First-principles data

* tetragonal HfMoO$_{4}$ [P4/mmm]: r²SCAN+U unit cell volume 62.58 Å³, number of formula units Z 1
* tetragonal Ni$_{3}$Pd [I4/mmm]: r2SCAN cell volume V (8 atoms) 93.92 Å³, volume per atom 11.74 Å³
* monoclinic PbGeF$_{8}$ [C2/m]: r²SCANh volume of the unit cell (Z = 2) 274.8 Å³
* monoclinic InGaSnO$_{5}$ [P2/m]: PET-MAD-S 1.6 (machine-learned potential) unit cell volume (Z = 4) 410.5 Å³
* HfNbN [Pmn21]: SOGGA volume of the conventional unit cell (6 atoms) 83.25 Å³
* orthorhombic lithium tantalate [Cmcm]: PBEsol unit cell volume 279.5 Å³, number of atoms in the cell 20
* orthorhombic LaCoPbGeSi [Imm2]: r2SCAN volume of the unit cell 206.2 Å³, number of formula units Z 2
* monoclinic CaSb$_{4}$ [P2$_{1}$/c]: LDA (remark: doubtful: it relaxed to a cell whose proportions differ from the given one's by over 8%) volume of the conventional unit cell 332.9 Å³, number of formula units Z 2, volume per atom 33.29 Å³
* orthorhombic Zr$_{2}$TiSiO$_{8}$ [Cmm2]: PBEsol unit cell volume 260.0 Å³, number of atoms in the cell 24, volume per atom 10.83 Å³
* tetragonal TiMo$_{7}$ [P4/mmm]: HSE06 cell volume V 123.1 Å³, number of atoms in the cell 8, volume per atom 15.38 Å³
* rhombohedral FrTlI$_{2}$ [R$\bar{3}$m]: r2SCAN unit cell volume (hexagonal axes) 628.3 Å³, number of formula units Z 3, volume per atom 52.36 Å³
* orthorhombic CsTmMo$_{2}$O$_{8}$ [Pccm]: r2SCAN unit-cell volume 379.9 Å³, number of formula units Z 2
* orthorhombic Cd$_{2}$SSe [Pmn2$_{1}$]: PBEsol volume of the conventional unit cell 211.6 Å³, number of formula units Z 2
* cubic WPtAgAl [F$\bar{4}$3m]: PBEsol cell volume V (16 atoms) 243.4 Å³
* VAlO3 [P21/m]: HSE06 (remark: not the ground state) cell volume (10 atoms) 108.1 Å³
* orthorhombic Ce$_{2}$W$_{2}$N$_{5}$H [Amm2]: r2SCAN cell volume (20 atoms) 241.4 Å³